At the HSE06 hybrid DFT level, a random alloy of GaRhO3 in R-3c shows a calculated band-gap energy of 3.15 eV.